Simulation summary

With rev-vdW-DF2, we obtain for In4TeSeS2 (Pm) a hole mass (harmonic mean over directions) of 0.143 m_e. Calculations on Cl1 Cs1 O3 (#160) with DFT-LDA yield a hole mass (harmonic mean over directions) of 2.867 m_e. Calculations on SnGeSi2O8 (C2) (+1.2% biaxial strain in the (100) plane) with DFT-LDA (remark: doubtful: it relaxed to a cell whose proportions differ from the given one's by over 8%) yield a hole mass (harmonic mean over directions) of 2.847 m_e, an energy relative to the unstrained cell of 0.422 meV/atom and a mean in-plane stress, positive in tension of 0.422 GPa. In the lab, unstrained ZnSe (F-43m) shows a hole mass of 0.6 m_e (density-of-states). Calculations on zinc-blende ZnSe (F-43m) (+1% uniaxial strain along [001]) with WC yield a hole mass (harmonic mean over directions) of 0.209 m_e, an energy relative to the unstrained cell of 0.233 meV/atom and a uniaxial stress, positive in tension of 0.418 GPa. Calculations on ordered Cd0.25Mg0.25Zn0.5Se (#111) (+2.4% biaxial strain parallel to (110), zero out-of-plane strain) with SCAN yield a hole mass (harmonic mean over directions) of 0.320 m_e. Calculations on Cs2AgBiCl6 double perovskite with r2SCAN meta-GGA yield a hole mass (harmonic mean over directions) of 0.436 m_e. Calculations on CdZnSSe (P3m1) with DFT (PBEsol) yield a hole mass (harmonic mean over directions) of 0.266 m_e. Calculations on Cd1 Pb1 Se3 Sn1 (#156) with BLYP yield a hole mass (harmonic mean over directions) of 0.401 m_e. With DFT (PBE), we obtain for K2PdF4 (P4/mmm) (remark: doubtful) a hole mass (harmonic mean over directions) of 1.478 m_e. Calculations on Al1 Ga1 O3 (#148) with DFT (PBE) yield a hole mass (harmonic mean over directions) of 1.713 m_e. Calculations on Ge1 N1 Na1 O1 (#160) with LAK yield a hole mass (harmonic mean over directions) of 1.438 m_e. With PBE+D3(BJ), we obtain for wurtzite BeTe (#186) a hole mass (harmonic mean over directions) of 0.342 m_e. Calculations on ordered Mg0.25Cd0.5Zn0.25O (#6) with DFT (PBEsol) yield a hole mass (harmonic mean over directions) of 0.358 m_e, a shear modulus (Hill average) of 26.50 GPa and a Young's modulus (Hill average) of 73.54 GPa. With DFT (PBE), we obtain for Mg2 S1 Te6 Zn5 (#160) a hole mass (harmonic mean over directions) of 0.277 m_e. With DFT (PBEsol), we obtain for chalcopyrite LiGaTe2 (#122) (at a pressure of 0.5 GPa) a hole mass (harmonic mean over directions) of 0.330 m_e, a shear modulus (Hill average) of 12.29 GPa, a Young's modulus (Hill average) of 32.63 GPa, an elastic constant C11 of 42.69 GPa and an elastic constant C12 of 22.26 GPa. With r2SCAN+D4, we obtain for Al1 B2 N3 (#44) a hole mass (harmonic mean over directions) of 0.736 m_e. Calculations on Bi1 Sb1 Sn1 Te4 (#160) with r2SCAN+rVV10 yield a hole mass (harmonic mean over directions) of 0.070 m_e. Calculations on CuAu-ordered GaAlN2 (P-4m2) (+2.4% biaxial strain in the (001) plane, other dimensions held) with DFT (PBEsol) yield a hole mass (harmonic mean over directions) of 0.488 m_e, an energy relative to the unstrained cell of 15.95 meV/atom and a mean in-plane stress, positive in tension of 9.427 GPa. With DFT (PBEsol), we obtain for Hf1 O8 Si2 Sn1 (#82) (remark: doubtful) a hole mass (harmonic mean over directions) of 1.476 m_e. Calculations on Al2 As2 In1 P1 (#119) with DFT (PBEsol) yield a hole mass (harmonic mean over directions) of 0.200 m_e, a shear modulus (Hill average) of 35.75 GPa, a Young's modulus (Hill average) of 91.82 GPa, an elastic constant C11 of 127.6 GPa and an elastic constant C12 of 32.30 GPa. Calculations on Ge1 Nb2 O6 (#164) with DFT (PBEsol) yield a hole mass (harmonic mean over directions) of 1.529 m_e. In the lab, unstrained SiC (3C, F-43m) shows a hole mass of 0.45 m_e. With PBEsol+D3(BJ), we obtain for 3C-SiC (#216) (-3.6% biaxial strain parallel to (001), zero out-of-plane strain) a hole mass (harmonic mean over directions) of 0.538 m_e. With DFT-LDA, we obtain for ordered Sc0.5In0.5N (#166) a hole mass (harmonic mean over directions) of 0.398 m_e, a shear modulus (Hill average) of 117.2 GPa, a Young's modulus (Hill average) of 296.7 GPa, an elastic constant C11 of 413.0 GPa and an elastic constant C12 of 124.5 GPa. Experimentally, ZnO (wurtzite, P63mc) at ambient pressure has a hole mass of 0.59 m_e. Calculations on zinc-blende ZnO (at a pressure of 12 GPa) with revPBE+D3(BJ) yield a hole mass (harmonic mean over directions) of 0.452 m_e.